First-principles data

compound	space group	method	remark	result
HfZrPdS$_6$	P1, triclinic	PET-MAD-S 1.6 (machine-learned potential)	-	cell volume V (Z = 1) 198.9 Å³
HfAu$_2$	I4/mmm, tetragonal	revPBE+D3	-	cell volume V 107.4 Å³; number of formula units Z 2
TaPtGa	F-43m, cubic	vdW-DF3-opt1	-	cell volume V 216.9 Å³; number of atoms in the cell 12
Zr$_2$NbFe$_2$	Immm, orthorhombic	r²SCAN	-	cell volume V (10 atoms) 169.2 Å³
Cu4Hg2SiGeS8	Pm	HSE	-	cell volume V (16 atoms) 318.1 Å³
HfPtS$_2$Se$_2$	C2/m, monoclinic	PBE+D3(BJ)	-	cell volume V 252.1 Å³; number of atoms in the cell 12
MgHf$_3$Zn$_2$Al$_{18}$	Pmmm, orthorhombic	r²SCAN	-	cell volume V (24 atoms) 395.0 Å³
gallium antimonide	R-3m, rhombohedral	GGA-PBEsol	doubtful: the k-mesh, or the interpolation on it, may be too coarse	cell volume V (hexagonal axes) 137.4 Å³; number of formula units Z 3; volume per atom 22.90 Å³
Au$_2$CuZrTe$_4$	Fmm2, orthorhombic	r2SCAN+rVV10	-	cell volume V (Z = 4) 957.2 Å³; volume per atom 29.91 Å³
cubic YSn$_3$	-	r²SCAN	-	cell volume V (Z = 1) 103.6 Å³
UCo$_2$Ni$_2$In	C222$_1$, orthorhombic	r2SCAN+rVV10	-	cell volume V 326.8 Å³; number of formula units Z 4
Ba$_2$CeBe$_2$As$_4$	C2/m, monoclinic	r2SCAN+rVV10	-	cell volume V 443.3 Å³; number of atoms in the cell 18
Sn$_2$SbVO$_6$	Pmm2, orthorhombic	SevenNet-0 (machine-learned potential)	doubtful: it relaxed to a cell whose proportions differ from the given one's by over 8%	cell volume V 166.2 Å³; number of formula units Z 1; volume per atom 16.62 Å³
KBiIF3	C2/m	r²SCAN	-	cell volume V 545.0 Å³; number of atoms in the cell 24
chromium diiodide	Pnnm, orthorhombic	r2SCAN+U+rVV10	-	cell volume V 202.7 Å³; number of formula units Z 2; volume per atom 33.78 Å³
CsAgF$_3$	I4/mcm, tetragonal	r²SCAN	-	cell volume V (Z = 4) 349.9 Å³
MgY$_2$ScC	P4/mmm, tetragonal	r²SCAN	-	cell volume V 115.2 Å³; number of formula units Z 1; volume per atom 23.04 Å³
Rh$_2$CuAl$_4$	I4/mmm, tetragonal	PET-OMat-S (machine-learned potential)	-	cell volume V (14 atoms) 204.6 Å³
Pt$_9$In$_2$Pb	P4/mmm, tetragonal	r²SCAN	-	cell volume V 198.1 Å³; number of atoms in the cell 12
Al$_3$BN$_4$	P-43m, cubic	r2SCAN+D4	-	cell volume V (8 atoms) 73.25 Å³
zirconium diselenide	R-3m, rhombohedral	r2SCAN+rVV10	-	cell volume V (hexagonal axes, Z = 3) 237.1 Å³
Zr$_3$B$_4$Se	P-6m2, hexagonal	r²SCAN	-	cell volume V (8 atoms) 99.76 Å³
CSi$_2$	P3m1, trigonal	PET-OMat-S (machine-learned potential)	-	cell volume V (Z = 2) 77.36 Å³
ZrTiNb$_2$Si$_2$	P4mm, tetragonal	r²SCAN	-	cell volume V 104.3 Å³; number of formula units Z 1
RbMn$_4$O$_8$	C2/m, monoclinic	r2SCAN+U	-	cell volume V (26 atoms) 286.5 Å³
SrNiSn$_2$Si	I4mm, tetragonal	r²SCAN	-	cell volume V 219.3 Å³; number of formula units Z 2
KPrS$_2$	R-3m, rhombohedral	GGA-PBEsol	-	cell volume V (hexagonal axes) 321.5 Å³; number of formula units Z 3; volume per atom 26.79 Å³
Al$_2$BiP	I-42d, tetragonal	r2SCAN+rVV10	-	cell volume V 405.8 Å³; number of atoms in the cell 16
AuNiS$_2$	P2/c, monoclinic	HSE	-	cell volume V 136.0 Å³; number of formula units Z 2; volume per atom 17.00 Å³
Ta$_2$WRe	Fm-3m, cubic	r²SCAN	-	cell volume V (16 atoms) 263.0 Å³
ordered CdSe$_{0.5}$Te$_{0.5}$	R-3m, rhombohedral	GGA-PBEsol	-	cell volume V (hexagonal axes, 12 atoms) 293.2 Å³
LiBaYS$_3$	Cmcm, orthorhombic	r²SCAN	-	cell volume V (Z = 4) 569.3 Å³